Calculated properties

[r²SCAN+U] Co2V2O7 (cobalt pyrovanadate) (space group #12): energy above hull = 31 meV/atom, density = 4.17 g/cm³
[r²SCAN shifted to the HSE06 gap+SOC] AgBiS2O8 (space group #148): refractive index at 589 nm (across c) = 1.90, refractive index at 589 nm (along c) = 1.92